Cr2Ti3C2N3 (I4mm, #107), with the lattice vectors of Zr3Cr2C2N3
functional: r2SCAN meta-GGA
mean distance to the nearest neighbour: 2.139 Å
mean distance from the Ti site to its 6 nearest neighbours: 2.257 Å

CuNiSc (110) (I4mm, #107), 6.8 Å thick film
functional: r2SCAN meta-GGA
mean distance to the nearest neighbour: 2.504 Å
distance between the film's outermost nuclei: 4.819 Å
shortest distance between two atoms: 2.415 Å

SrMgAsBr (P4/nmm), on the lattice of BaMgAsBr
functional: r2SCAN meta-GGA
mean distance to the nearest neighbour: 2.937 Å
mean distance from the Sr site to its 4 nearest neighbours: 3.106 Å

VNb2Ti (110) (F-43m, #216), 9.0 Å thick film
functional: r2SCAN meta-GGA
mean distance to the nearest neighbour: 2.692 Å
distance between the film's outermost nuclei: 6.747 Å
shortest distance between two atoms: 2.647 Å

Ga2SbNAs2 (P3m1), on the lattice of Ga2AlNAs2
functional: r2SCAN meta-GGA
mean distance to the nearest neighbour: 2.211 Å

Cu2GeS3 (Imm2, #44), with the lattice vectors of Cu2GeSe3
functional: r2SCAN meta-GGA
mean distance to the nearest neighbour: 2.350 Å
mean distance from the S site to its 4 nearest neighbours: 2.414 Å

InLiSi2O6 pyroxene (001), 5.1 Å thick film
functional: r2SCAN meta-GGA
mean distance to the nearest neighbour: 1.682 Å
distance between the film's outermost nuclei: 5.221 Å
shortest distance between two atoms: 1.574 Å

Sr2NiAg (P63/mmc), on the lattice of Sr2NiCu
functional: r2SCAN meta-GGA
mean distance to the nearest neighbour: 2.808 Å
mean distance from the Ag site to its 3 nearest neighbours: 2.422 Å

CsCl-type ThSe (110), 10.2 Å thick film
functional: r2SCAN meta-GGA
mean distance to the nearest neighbour: 3.102 Å
distance between the film's outermost nuclei: 7.743 Å
shortest distance between two atoms: 3.073 Å

InCaGe (P3m1, #156), with the lattice vectors of BaInGe
functional: r2SCAN meta-GGA
mean distance to the nearest neighbour: 2.941 Å
mean distance from the Ca site to its 12 nearest neighbours: 3.742 Å

Ca3PI3 (Pm), on the lattice of Cd3PI3
functional: r2SCAN meta-GGA
mean distance to the nearest neighbour: 2.875 Å
mean distance from the Ca site to its first shell of neighbours: 2.695 Å

CoErC (P4_2/mmc, #131), under uniaxial strain of +1.6% in the [100] direction, other dimensions fixed
functional: DFT (PBEsol)
mean distance to the nearest neighbour: 2.019 Å
shortest distance from C to its first shell of neighbours: 1.790 Å
longest distance from C to its first shell of neighbours: 1.818 Å

Pb4Fe3 (C2/m, #12), with the lattice vectors of Fe3Sn4
functional: r2SCAN meta-GGA
mean distance to the nearest neighbour: 2.611 Å
mean distance from the Pb site to its 5 nearest neighbours: 2.738 Å

Cd3Ni2Co (P4/mmm, #123), with the lattice vectors of CoNi2Ga3
functional: r2SCAN meta-GGA
mean distance to the nearest neighbour: 2.485 Å
mean distance from the Cd site to its first shell of neighbours: 2.562 Å

Zn3HgS3Te (Pmm2), on the lattice of Cd3HgS3Te
functional: r2SCAN meta-GGA
mean distance to the nearest neighbour: 2.576 Å
mean distance from the Zn site to its 4 nearest neighbours: 2.562 Å

RuPdSrGe2 (100) (I-4m2, #119), 4.2 Å thick film
functional: r2SCAN meta-GGA
mean distance to the nearest neighbour: 2.548 Å
distance between the film's outermost nuclei: 2.876 Å
shortest distance between two atoms: 2.387 Å